DFT results

## hexagonal PtZn2Ga (#194)
the Boltzmann equation for a metal (r2SCAN, scaled by Ziman's formula, with PBEsol's spin-orbit correction) results
electrical resistivity due to phonon scattering at 77 K in the Ziman approximation, using r2SCAN with any correction for spin-orbit interaction: 2.84 μΩ·cm

## hexagonal Zr5AlSb3 (#193)
the Boltzmann equation for a metal (r2SCAN, scaled by Ziman's formula, with PBEsol's spin-orbit correction) results
electrical resistivity due to phonon scattering at 77 K in the Ziman approximation, using r2SCAN with any correction for spin-orbit interaction: 10.89 μΩ·cm